{"formula": "MnFe₄CoSi₂", "sg": "Pmm2", "xc": "DFT-r2SCAN", "total spin moment [μB per formula unit]": 0.00}
{"formula": "B8 BaO", "xc": "DFT-PBEsol", "total spin moment [μB per formula unit]": 0.00}
{"formula": "Ru₅Pt₃Ag₂", "sg": "Cmmm", "xc": "DFT-PBE", "remark": "another spin order may be lower", "total spin moment [μB per formula unit]": 1.20}
{"formula": "Mg5Ga3", "sg": "I4/mcm", "xc": "DFT-r2SCAN", "total spin moment [μB per formula unit]": 0.00}
{"formula": "Li₂MnCo₃O₈", "sg": "R3m", "xc": "PBE+U", "remark": "another spin order may be lower", "total spin moment [μB per formula unit]": 5.46}
{"formula": "VSiO₃", "sg": "C2/c", "xc": "DFT-r2SCAN", "total spin moment [μB per formula unit]": 0.00}
{"formula": "TiSi", "sg": "Cmcm", "xc": "DFT-r2SCAN", "total spin moment [μB per formula unit]": 0.00}
{"formula": "LiBF4", "sg": "I41/amd", "xc": "DFT-PBEsol", "total spin moment [μB per formula unit]": 0.00}
{"formula": "Co2Al9", "sg": "P21/c", "xc": "DFT-r2SCAN", "total spin moment [μB per formula unit]": 0.00}
{"formula": "Li₂B₃C₁₃", "sg": "P6̄m2", "xc": "DFT-r2SCAN", "total spin moment [μB per formula unit]": 0.00}
{"formula": "Sc₄NiPd₃", "sg": "Im3̄m", "xc": "DFT-r2SCAN", "total spin moment [μB per formula unit]": 0.00}
{"formula": "Rb₂CrI₆O₁₈", "sg": "P1̄", "xc": "DFT-r2SCAN", "remark": "another spin order may be lower", "total spin moment [μB per formula unit]": 2.00}
{"formula": "CrTiNbO₆", "sg": "P4̄2₁m", "xc": "r²SCAN+U", "remark": "the magnetic order is undecided", "total spin moment [μB per formula unit]": 3.00}
{"formula": "CoGe", "sg": "R3̄m", "xc": "DFT-PBEsol", "total spin moment [μB per formula unit]": 0.23}
{"formula": "VFe₇B₄", "sg": "Cmm2", "xc": "DFT-PBEsol", "remark": "doubtful; another spin order may be lower", "total spin moment [μB per formula unit]": 8.08}
{"formula": "CaSO₄", "sg": "P4₂nm", "xc": "DFT-r2SCAN", "total spin moment [μB per formula unit]": 0.00}
{"formula": "VMo₃S₇Se", "sg": "P3m1", "xc": "DFT-r2SCAN", "remark": "another spin order may be lower", "total spin moment [μB per formula unit]": 0.95}
{"formula": "ZrBr₄", "sg": "P2/c", "xc": "HSE06+D3", "total spin moment [μB per formula unit]": 0.00}
{"formula": "SrYV₃O₇", "sg": "Cmm2", "xc": "DFT-r2SCAN", "total spin moment [μB per formula unit]": 0.00}
{"formula": "DyAl3", "sg": "Pm-3m", "xc": "DFT-r2SCAN", "remark": "4f moments left out", "total spin moment [μB per formula unit]": 0.00}
{"formula": "LiCaPtIn", "sg": "Cmc2₁", "xc": "DFT-r2SCAN", "total spin moment [μB per formula unit]": 0.00}
{"formula": "Bi2InPSe3", "sg": "P3m1", "xc": "rev-vdW-DF2", "total spin moment [μB per formula unit]": 0.00}
{"formula": "Li₇CuO₂(O₂)₄", "sg": "C2/m", "xc": "DFT-PBE", "total spin moment [μB per formula unit]": 0.00}
{"formula": "AgCuZnSnSe₄", "sg": "I4̄", "xc": "r²SCAN+rVV10", "total spin moment [μB per formula unit]": 0.00}
{"formula": "AgInF₄", "sg": "I4̄m2", "xc": "r²SCAN+rVV10", "total spin moment [μB per formula unit]": 0.00}
{"formula": "Fe3RhNi8", "sg": "C2/m", "xc": "DFT (LDA)", "remark": "another spin order may be lower", "total spin moment [μB per formula unit]": 13.76}
{"formula": "Ca₂AlV₂O₉", "sg": "P2₁/m", "xc": "r²SCAN+U", "remark": "the magnetic order is undecided", "total spin moment [μB per formula unit]": 0.00}
{"formula": "BiRuO₃", "sg": "Pm3̄m", "xc": "DFT-PBE", "remark": "another spin order may be lower", "total spin moment [μB per formula unit]": 0.93}
{"formula": "GeAs", "sg": "I4mm", "xc": "r²SCAN+rVV10", "total spin moment [μB per formula unit]": 0.00}
{"formula": "NbN", "sg": "R3̄m", "xc": "DFT-PBEsol", "total spin moment [μB per formula unit]": 0.00}
{"formula": "SrReCl₆", "sg": "R3̄", "xc": "r²SCAN+rVV10", "total spin moment [μB per formula unit]": 0.00}
{"formula": "TiVO₄", "sg": "Pmc2₁", "xc": "DFT-PBEsol", "remark": "other calculations of this phase find no net moment", "total spin moment [μB per formula unit]": 0.98}